Formula & Symmetry & Functional & Result \\
\hline
CdZn5SeTe5 & P3m1 & PET-MAD-S 1.6 (machine-learned potential) & cell volume (12 atoms) 343.0 Å³ \\
InAl₄P₃As₂ & Imm2 & HSE06 & cell volume V 447.0 Å³; number of formula units Z 2 \\